First-principles data

We ran PBEsol on zinc-blende BP (F-43m) and found that its volume of the unit cell (8 atoms) is 92.41 Å³.
When orthorhombic Lu$_{3}$Sc$_{4}$MgIr$_{8}$ (Pmmm, orthorhombic) is calculated with r2SCAN, the volume of the unit cell (16 atoms) is 273.0 Å³.
When monoclinic Li$_{5}$TiP$_{3}$ (C2/c, monoclinic) is calculated with PET-OMat-S (machine-learned potential), the volume of the unit cell (36 atoms) is 596.5 Å³.
We ran r2SCAN+rVV10 on Pb2Ti3O8 (C2/m) and found that its volume of the unit cell (26 atoms) is 354.1 Å³ and its volume per atom is 13.62 Å³.
When monoclinic Ca$_{2}$FeAl$_{2}$Si$_{3}$O$_{13}$ (P2$_{1}$/m, monoclinic) is calculated with r2SCAN+U, the volume of the unit cell is 461.2 Å³ and the number of formula units Z is 2.
We ran LAK on rock-salt TaC (Fm$\bar{3}$m, cubic) and found that its volume of the unit cell is 90.76 Å³ and its number of atoms in the cell is 8.
We ran r2SCAN on monoclinic Au$_{2}$AgPd$_{2}$Zn$_{2}$ (C2/m, monoclinic) and found that its volume of the unit cell (14 atoms) is 218.6 Å³.
We ran r2SCAN on TiTaBO6 (P-421m) and found that its volume of the unit cell is 163.4 Å³ and its number of formula units Z is 2.
When monoclinic PbS$_{2}$O$_{7}$ (C2/c, monoclinic) is calculated with PBE, the volume of the unit cell (Z = 4) is 706.8 Å³.
When Na2PbGeTe3Se (Cm) is calculated with r2SCAN, the volume of the unit cell is 486.5 Å³ and the number of formula units Z is 2.
When monoclinic CsEuTaS$_{4}$ (P2$_{1}$/m, monoclinic) is calculated with r2SCAN+rVV10, the volume of the unit cell (Z = 2) is 420.7 Å³ and the volume per atom is 30.05 Å³.
When monoclinic Au$_{2}$Ga$_{2}$Te$_{3}$Se (C2, monoclinic) is calculated with PBEsol, the volume of the unit cell is 449.7 Å³ and the number of formula units Z is 2.
When hexagonal ZnSe is calculated with Stillinger-Weber (force field), the volume of the unit cell is 91.10 Å³ and the number of formula units Z is 2.
We ran MACE-MPA-0 (machine-learned potential) on cubic ZnPd$_{2}$Cu (Fm$\bar{3}$m, cubic) and found that its volume of the unit cell (Z = 4) is 224.5 Å³.
When orthorhombic Cs$_{2}$VI$_{2}$Cl$_{3}$ (Cmmm, orthorhombic) is calculated with r2SCAN+U+rVV10, the volume of the unit cell is 566.2 Å³, the number of formula units Z is 2 and the volume per atom is 35.39 Å³.
We ran PBE+U on orthorhombic Na$_{3}$TlNi$_{4}$F$_{12}$ (Amm2, orthorhombic) and found that its volume of the unit cell is 502.8 Å³ and its number of formula units Z is 2.
When orthorhombic GaAlN$_{2}$ (Pna2$_{1}$, orthorhombic) is calculated with HSE06, the volume of the unit cell is 173.8 Å³ and the number of formula units Z is 4.
When monoclinic W$_{4}$B$_{3}$ (C2/m, monoclinic) is calculated with r2SCAN, the volume of the unit cell (14 atoms) is 161.0 Å³.
When monoclinic GaAl$_{3}$As$_{2}$P$_{2}$ (C2, monoclinic) is calculated with HSE06, the volume of the unit cell is 346.6 Å³ and the number of formula units Z is 2.
When hexagonal LaMgNi$_{3}$B (P6/mmm, hexagonal) is calculated with r2SCAN+rVV10, the volume of the unit cell is 171.4 Å³, the number of formula units Z is 2 and the volume per atom is 14.28 Å³.
When trigonal CdHgZn$_{6}$S$_{8}$ (P3m1, trigonal) is calculated with PET-MAD-S 1.6 (machine-learned potential), the volume of the unit cell (16 atoms) is 336.3 Å³.
When tetragonal RhAg$_{4}$ (I4/m, tetragonal) is calculated with SevenNet-0 (machine-learned potential), the volume of the unit cell is 172.4 Å³ and the number of formula units Z is 2.
We ran r2SCAN+U on monoclinic Mn$_{3}$O$_{2}$F$_{4}$ (C2, monoclinic) and found that its volume of the unit cell (36 atoms) is 422.6 Å³.
When tetragonal Tl$_{2}$Hg$_{6}$Te$_{7}$ (P4$_{2}$nm, tetragonal) is calculated with r2SCAN, the volume of the unit cell (30 atoms) is 1098 Å³.
We ran PBEsol on tetragonal Ir$_{2}$PtPd (P4/mmm, tetragonal) and found that its volume of the unit cell (4 atoms) is 57.56 Å³.
We ran r2SCAN on trigonal Ru$_{2}$Cu$_{3}$ (P$\bar{3}$m1, trigonal) and found that its volume of the unit cell is 1002 Å³ and its number of formula units Z is 16.
We ran r2SCAN on Y2CuAu (Fm-3m) and found that its volume of the unit cell is 352.0 Å³ and its number of atoms in the cell is 16.
We ran LDA on tetragonal Au$_{5}$Pd (P4/mmm, tetragonal) and found that its volume of the unit cell is 97.29 Å³ and its number of atoms in the cell is 6.
When monoclinic Pd$_{5}$Au (C2/m, monoclinic) is calculated with HSE06, the volume of the unit cell (Z = 2) is 184.6 Å³ and the volume per atom is 15.39 Å³.
When Ga5InN6 (P2/m) is calculated with PBEsol, the volume of the unit cell is 119.6 Å³ and the number of atoms in the cell is 12.
We ran r2SCAN on orthorhombic Au$_{3}$NbSe$_{2}$Te$_{2}$ (Cmm2, orthorhombic) and found that its volume of the unit cell is 468.2 Å³ and its number of atoms in the cell is 16.
When Y6PdIn2 (P-62m) is calculated with r2SCAN, the volume of the unit cell (Z = 1) is 254.9 Å³.